DFT results

Calculations on recoil-free γ-ray resonance absorption by tin-119 in sodium tin iodide Na₂Sn₃I₈ (space group C2/m, no. 12) with r2SCAN+rVV10 yield a mean IS (vs. CaSnO₃ or SnO₂) of 4.05 mm/s.

Calculations on recoil-free γ-ray resonance absorption by tin-119 in strontium tin selenide SrSn₄Se₅ (space group Immm, no. 71) with r2SCAN+rVV10 yield a mean IS (vs. CaSnO₃ or SnO₂) of 3.77 mm/s.

With r²SCAN, we obtain for the 119Sn Mössbauer spectrum of Ba3Ag3Sn8 (space group C2/m) a mean IS (vs. CaSnO₃ or SnO₂) of 2.40 mm/s.

With r²SCAN, we obtain for recoil-free γ-ray resonance absorption by tin-119 in ordered CaMg₀.₅Zn₁.₅Sn₂ (space group P-4m2, no. 115) a mean IS (vs. CaSnO₃ or SnO₂) of 2.01 mm/s.

With r²SCAN, we obtain for recoil-free γ-ray resonance absorption by tin-119 in strontium calcium tin nitride Sr₅Ca₂Sn₃N₂ (space group Cmmm, no. 65) a mean IS (vs. CaSnO₃ or SnO₂) of 1.98 mm/s.

With r²SCAN, we obtain for the 119Sn Mössbauer spectrum of Sr2Au4Sn3Sb (space group P-4m2) a mean IS (vs. CaSnO₃ or SnO₂) of 2.04 mm/s.

Calculations on the 119Sn Mössbauer spectrum of ScSn2 (space group Cmmm) with r²SCAN yield a mean IS (vs. CaSnO₃ or SnO₂) of 2.18 mm/s.

With r²SCAN, we obtain for recoil-free γ-ray resonance absorption by tin-119 in scandium niobium tin carbide Sc₃NbSn₂C₂ (space group P3m1, no. 156) a mean IS (vs. CaSnO₃ or SnO₂) of 2.16 mm/s.

Calculations on the 119Sn Mössbauer spectrum of Y2Ni3ZnSn4 (space group P-4m2) with r²SCAN yield a mean IS (vs. CaSnO₃ or SnO₂) of 1.61 mm/s.

With r²SCAN, we obtain for recoil-free γ-ray resonance absorption by tin-119 in intermetallic CaRh₆Sn₆ (space group Immm, no. 71) a mean IS (vs. CaSnO₃ or SnO₂) of 1.74 mm/s.

With r²SCAN, we obtain for recoil-free γ-ray resonance absorption by tin-119 in ordered HfNiSn₀.₅Ge₀.₅ (space group Pm, no. 6) a mean IS (vs. CaSnO₃ or SnO₂) of 1.46 mm/s.

With r²SCAN, we obtain for recoil-free γ-ray resonance absorption by tin-119 in intermetallic Ba₂IrZn₃Sn₄ (space group P-4m2, no. 115) a mean IS (vs. CaSnO₃ or SnO₂) of 2.02 mm/s.

Calculations on recoil-free γ-ray resonance absorption by tin-119 in intermetallic CePd₂Sn₄ (space group Cmcm, no. 63) with r²SCAN yield a mean IS (vs. CaSnO₃ or SnO₂) of 2.07 mm/s.

With r²SCAN, we obtain for the 119Sn Mössbauer spectrum of Sr2InSn6 (space group Immm) a mean IS (vs. CaSnO₃ or SnO₂) of 2.34 mm/s.

Calculations on recoil-free γ-ray resonance absorption by tin-119 in intermetallic Ca₂Ir₃Sn₅ (space group Cmc2₁, no. 36) with r²SCAN yield a mean IS (vs. CaSnO₃ or SnO₂) of 1.78 mm/s.

Calculations on recoil-free γ-ray resonance absorption by tin-119 in intermetallic Sr₂IrZn₃Sn₄ (space group P-4m2, no. 115) with r²SCAN yield a mean IS (vs. CaSnO₃ or SnO₂) of 1.97 mm/s.